Q: What does PBEsol+DMFT give for CrNi₂ (space group Fmmm)?
A: The electronic specific heat coefficient Cel/T is 13.554 mJ/(mol K²).